Computed values

* FeLi2S5Y2 (No. 11): r2SCAN ΔHf -1.76 eV per atom